Calculated properties

| Formula | Symmetry | Functional | Critical temperature for superconductivity with Coulomb parameter μ* = 0.10 [K] | Critical temperature for superconductivity with Coulomb parameter μ* = 0.16 [K] |
|---|---|---|---|---|
| Sn2Se3 | P-3m1 | PBEsol + spin-orbit coupling | 3.7 | 1.9 |